| crystal | symmetry | theory | remark | result |
|---|---|---|---|---|
| tetragonal potassium tetrafluorozincate (K2ZnF4) | I-42m | r2SCAN+U | - | cell volume V 331.1 Å³; number of formula units Z 2 |
| rock-salt strontium sulfide | Fm-3m | r2SCAN | - | volume of the conventional unit cell 221.2 Å³; number of formula units Z 4 |
| B20 manganese monosilicide | P2_13 | MACE-MPA-0 (machine-learned potential) | - | volume of the unit cell 94.12 Å³; number of atoms in the cell 8 |
| D022 VPt3 | I4/mmm | PET-OMat-S (machine-learned potential) | - | cell volume V (8 atoms) 119.5 Å³ |
| zinc-blende gallium phosphide | - | optB88-vdW | - | cell volume V 170.6 Å³; number of atoms in the cell 8 |
| orthorhombic SiGeN2 | Pmn2_1 | r2SCAN | - | unit cell volume (8 atoms) 108.5 Å³ |
| cubic LaSnAlTiO6 | F-43m | PBE | - | unit cell volume 466.0 Å³; number of formula units Z 4 |
| tetragonal BaAuSn3 | I4mm | PBE | - | unit-cell volume 294.0 Å³; number of atoms in the cell 10 |
| orthorhombic Ni2PtAl3 | Cmmm | HSE06 | - | cell volume 152.4 Å³; number of atoms in the cell 12 |
| orthorhombic TiZr2C2 | Immm | PBEsol | - | unit cell volume (10 atoms) 140.4 Å³ |
| orthorhombic AgPtO3 | Cmcm | r2SCANh | - | cell volume (Z = 4) 234.0 Å³ |
| orthorhombic SrCaIr2Fe2Si4 | C222 | HSE06 | - | unit cell volume 331.3 Å³; number of formula units Z 2 |
| hexagonal TiReGe | P-62m | SevenNet-0 (machine-learned potential) | - | volume of the unit cell (Z = 3) 135.4 Å³ |
| tetragonal MoNi6Zn | P4/mmm | PBEsol | - | unit cell volume (8 atoms) 89.20 Å³; volume per atom 11.15 Å³ |
| tetragonal AgCuBi | I4/mmm | LDA | - | unit cell volume (Z = 4) 229.9 Å³; volume per atom 19.16 Å³ |
| monoclinic Ti2Ni3 | C2/m | PBEsol | - | unit cell volume (Z = 2) 123.3 Å³ |
| Sr2TeS | R-3m | r2SCAN+rVV10 | - | volume of the unit cell (hexagonal axes) 382.1 Å³; number of formula units Z 3; volume per atom 31.84 Å³ |
| rock-salt LaN | Fm-3m | r2SCAN+D3 | - | conventional cell volume 147.8 Å³; number of formula units Z 4 |
| NbW | Pm-3m | AM05 | - | unit cell volume (Z = 1) 32.75 Å³ |
| Mn3FePt4Ni5 | Cm | PBEsol | not the ground state | cell volume 325.9 Å³; number of atoms in the cell 26 |
| cubic Si7Ge | P-43m | GFN1-xTB (tight binding) | - | volume of the conventional unit cell (8 atoms) 178.3 Å³ |
| Co6Ni8Pt | R-3 | r2SCAN | - | cell volume V (hexagonal axes) 494.6 Å³; number of formula units Z 3 |
| orthorhombic Cs2AgVS4 | Fddd | r2SCAN+rVV10 | - | volume of the unit cell 1939 Å³; number of atoms in the cell 64 |
| LiNbIrGa | F-43m | LDA | - | volume of the unit cell 221.2 Å³; number of atoms in the cell 16 |
| tetragonal Eu3Bi2S4F4 | I4/mmm | r2SCAN+D3(BJ) | - | unit cell volume (Z = 2) 525.1 Å³ |
| trigonal SrBa3Au4 | P3m1 | PBEsol | - | volume of the unit cell 304.7 Å³; number of formula units Z 1; volume per atom 38.09 Å³ |
| monoclinic Bi2YInO6 | Pc | PET-OMat-S (machine-learned potential) | - | unit cell volume 302.6 Å³; number of formula units Z 2; volume per atom 15.13 Å³ |
| cubic Cs2NaRhF6 | Fm-3m | CHGNet 0.3.0 (machine-learned potential) | - | volume of the conventional unit cell 699.8 Å³; number of formula units Z 4 |
| CaHg3 | P63/mmc | r2SCAN | - | volume of the conventional unit cell 195.8 Å³; number of atoms in the cell 8; volume per atom 24.48 Å³ |
| rock-salt sodium chloride | Fm-3m | PBEsol+D3(BJ) | - | conventional cell volume 167.2 Å³; number of atoms in the cell 8; volume per atom 20.91 Å³ |
| Ti3Sn9O16 | C222 | r2SCAN+U | - | cell volume (56 atoms) 882.6 Å³ |
| tetragonal LaPdAuGe2 | P4/nmm | r2SCAN | - | cell volume V (10 atoms) 201.6 Å³ |